Ag₂Au₃Zn (space group P4/mmm, #123) / DFT (LDA) / unit cell volume: 95.42 Å³ / number of atoms in the cell: 6
Ti₂Si₃C₃Sn₂ (space group R3m, #160) / DFT (r2SCAN) / unit cell volume (hexagonal axes, Z = 3): 466.2 Å³ / volume per atom: 15.54 Å³
MgLu2RhO6 (space group R-3) / r2SCAN+rVV10 / unit cell volume (hexagonal axes, Z = 3): 338.9 Å³
Au₂SnBi (space group P3m1, #156) / BEEF-vdW / unit cell volume (Z = 4): 419.9 Å³
ZrVMn (space group Imma) / MACE-MPA-0 (machine-learned potential) / unit cell volume (12 atoms): 184.8 Å³
Sc₂Ge₂Se₇ (space group C2/m, #12) / DFT (r2SCAN) / unit cell volume (22 atoms): 599.7 Å³
ordered ZnGa₁.₅Al₀.₅O₄ (space group R3̄m, #166) / SevenNet-0 (machine-learned potential) / unit cell volume (hexagonal axes, 42 atoms): 442.8 Å³
SrCo3O6 (space group C2/m) / r2SCAN+U / unit cell volume (Z = 2): 238.2 Å³
Y₂Sc₅N₇ (space group R3̄m, #166) / DFT (LDA) / unit cell volume (hexagonal axes): 492.9 Å³ / number of formula units Z: 3 / volume per atom: 11.74 Å³
InGaS3 (space group P63/mmc) / DFT (r2SCAN) / unit cell volume (Z = 2): 211.6 Å³
AlCo₂Cu₄ (space group P1, #1) / DFT (r2SCAN) / unit cell volume: 81.48 Å³ / number of atoms in the cell: 7
MnP (space group Pnma, #62) / DFT (LDA) / unit cell volume: 90.13 Å³ / number of atoms in the cell: 8 / volume per atom: 11.27 Å³
NaCuS (space group P4/nmm) / PET-OMAD-S (machine-learned potential) / unit cell volume (Z = 2): 97.74 Å³
fcc Rh / AM05 / unit cell volume (4 atoms): 53.68 Å³
Sr₄Mg₄GaSn₃ (space group Pm, #6) / DFT (r2SCAN) / unit cell volume: 348.0 Å³ / number of atoms in the cell: 12
brucite Mg(OH)2 (space group P-3m1) / r2SCANh / unit cell volume: 39.80 Å³ / number of formula units Z: 1
ThFe₂B₂ (space group Fddd, #70) / DFT (r2SCAN) / unit cell volume: 507.6 Å³ / number of atoms in the cell: 40 / volume per atom: 12.69 Å³
BePtS₂ (space group P4₂/mmc, #131) / DFT (r2SCAN) / unit cell volume: 132.9 Å³ / number of formula units Z: 2
Sn₄S₂SeTe (space group Pm, #6) / DFT-PBEsol / unit cell volume: 210.3 Å³ / number of formula units Z: 1 / volume per atom: 26.29 Å³
HfIrAu (space group Cmcm, #63) / r2SCAN+rVV10 / unit cell volume: 209.4 Å³ / number of formula units Z: 4
MgIn₂Te₄ (space group I4̄, #82) / DFT (r2SCAN) / unit cell volume (Z = 2): 506.4 Å³ / volume per atom: 36.17 Å³
LiCa₄In₃ (space group R3̄m, #166) / DFT (r2SCAN) / unit cell volume (hexagonal axes, Z = 3): 686.4 Å³
SrMg₅Ge₃ (space group P6₃/mmc, #194) / DFT (r2SCAN) / unit cell volume: 461.5 Å³ / number of formula units Z: 2
CsF2 (space group I4/mmm) / DFT (r2SCAN) / unit cell volume: 127.3 Å³ / number of formula units Z: 2 / volume per atom: 21.22 Å³